Calculated properties

Compound; Theory; Remark; Average bond distance [Å]; Formation energy E_f [eV per atom]
amorphous Si21.3Mg12.7B7O45.4N13.6; r2SCAN+rVV10; a learned potential made the glass; 1.767; -2.426